DFT results

[WC] Ag3Zn [Pm-3m, no. 221]: cell volume V = 64.36 Å³, number of formula units Z = 1
[HSE06] CsVN2 [I41/amd]: cell volume V (16 atoms) = 283.8 Å³
[EAM (force field)] TiPd7 [Fm-3m]: cell volume V (32 atoms) = 486.9 Å³
[PBEsol] Mg2Mn3AlSe8 [R-3m, no. 166]: cell volume V (hexagonal axes, Z = 3) = 919.1 Å³, volume per atom = 21.88 Å³
[r2SCAN] ZrRhP [Pnma, no. 62]: cell volume V = 183.4 Å³, number of formula units Z = 4
[revTPSS] ordered Sc0.5In0.5N [R-3m, no. 166]: cell volume V (hexagonal axes) = 145.6 Å³, number of atoms in the cell = 12
[CHGNet 0.3.0 (machine-learned potential)] Nb2Se5 [I4/mmm, no. 139]: cell volume V = 580.0 Å³, number of formula units Z = 2, volume per atom = 41.43 Å³
[r2SCAN] SrRu2O6 [C2/m, no. 12]: cell volume V (18 atoms) = 254.2 Å³